First-principles data

According to r²SCAN+rVV10, ordered Mg0.5Hg0.5S in I-42d, #122 has a cell volume of 383.0 Å³ and a number of atoms in the cell of 16.
According to r²SCAN+U, CaLa2Cr2Ti2O12 in C2, #5 has a cell volume (38 atoms) of 444.2 Å³.